Simulation summary

## Pb₅Se₅O (C2/m, no. 12)
MACE-MPA-0 (machine-learned potential) results
shear modulus (Hill average): 10.11 GPa
Young's modulus (Hill average): 27.08 GPa
Poisson's ratio (Hill average): 0.340
longitudinal speed of sound in a polycrystal: 2.348 km/s
transverse speed of sound in a polycrystal: 1.157 km/s
elastic Debye temperature: 126.0 K

## RhPTe (P2₁3, no. 198)
PET-OMAD-S (machine-learned potential) results
shear modulus (Hill average): 76.99 GPa
Young's modulus (Hill average): 194.9 GPa
elastic constant C11: 270.1 GPa
elastic constant C12: 73.38 GPa
elastic constant C44: 65.31 GPa
Poisson's ratio (Hill average): 0.266

## ReOs (Pmma, no. 51)
PET-OMAD-S (machine-learned potential) results
shear modulus (Hill average): 188.6 GPa
Young's modulus (Hill average): 481.9 GPa
highest zone-centre vibration of the computed cell: 204.6 cm⁻¹
energy of mixing from Re and Os in the P63/mmc structure: -63.30 meV/atom
Poisson's ratio (Hill average): 0.278
longitudinal speed of sound in a polycrystal: 5.277 km/s

## Ag₅Si (C2/m, no. 12)
SevenNet-l3i5 (machine-learned potential) results
shear modulus (Hill average): 14.53 GPa
Young's modulus (Hill average): 41.30 GPa
Poisson's ratio (Hill average): 0.421
longitudinal speed of sound in a polycrystal: 3.454 km/s
transverse speed of sound in a polycrystal: 1.276 km/s
elastic Debye temperature: 165.8 K

## Ta₂SiGe₃ (Cm, no. 8)
PET-OMAD-S (machine-learned potential) results
shear modulus (Hill average): 101.0 GPa
Young's modulus (Hill average): 249.2 GPa
Poisson's ratio (Hill average): 0.234
longitudinal speed of sound in a polycrystal: 5.181 km/s
transverse speed of sound in a polycrystal: 3.053 km/s
elastic Debye temperature: 403.7 K

## CdHg2Zn2Te5 (I-4m2)
MACE-MPA-0 (machine-learned potential) results
shear modulus (Hill average): 15.46 GPa
Young's modulus (Hill average): 40.85 GPa
elastic constant C11: 63.62 GPa
elastic constant C12: 17.92 GPa
elastic constant C13: 32.21 GPa
elastic constant C33: 51.79 GPa

## ZrTiPd (P4/mmm)
SevenNet-l3i5 (machine-learned potential) results
shear modulus (Hill average): 31.96 GPa
Young's modulus (Hill average): 88.85 GPa
elastic constant C11: 173.1 GPa
elastic constant C12: 119.7 GPa
elastic constant C13: 119.7 GPa
elastic constant C33: 152.4 GPa

## chalcopyrite ZnSnAs₂
PET-MAD-S 1.6 (machine-learned potential) results
shear modulus (Hill average): 32.68 GPa
Young's modulus (Hill average): 82.44 GPa
elastic constant C11: 85.94 GPa
elastic constant C12: 42.12 GPa
elastic constant C13: 43.78 GPa
elastic constant C33: 87.18 GPa
measured: Young's modulus 97.7 GPa

## Sc₄VP₅ (Immm, no. 71)
SevenNet-l3i5 (machine-learned potential) results
shear modulus (Hill average): 36.32 GPa
Young's modulus (Hill average): 96.79 GPa
Poisson's ratio (Hill average): 0.332
longitudinal speed of sound in a polycrystal: 6.371 km/s
transverse speed of sound in a polycrystal: 3.192 km/s
elastic Debye temperature: 407.0 K

## La₂Pd₄Sb₂AsP (P2₁/m, no. 11), 2 + 2 superlattice
PET-OMat-S (machine-learned potential) results
shear modulus (Hill average): 26.86 GPa
Young's modulus (Hill average): 73.99 GPa
Poisson's ratio (Hill average): 0.377
longitudinal speed of sound in a polycrystal: 4.061 km/s
transverse speed of sound in a polycrystal: 1.804 km/s
elastic Debye temperature: 219.0 K

## Cs2RbK2LiBi2 (R3m)
PBEsol results
shear modulus (Hill average): 5.90 GPa
Young's modulus (Hill average): 15.11 GPa
highest zone-centre vibration of the computed cell: 421.8 cm⁻¹
energy of mixing from Rb3K2LiBi2 and Cs3K2LiBi2 in the R-3m structure: -0.714 meV/atom
Poisson's ratio (Hill average): 0.280
longitudinal speed of sound in a polycrystal: 2.136 km/s

## Mo6CuPt (Pm-3)
GAM results
shear modulus (Hill average): 118.7 GPa
Young's modulus (Hill average): 305.6 GPa
highest zone-centre vibration of the computed cell: 269.1 cm⁻¹
energy of mixing from Mo3Pt and Mo3Cu in the Pm-3n structure: -9.349 meV/atom
Poisson's ratio (Hill average): 0.287
longitudinal speed of sound in a polycrystal: 5.918 km/s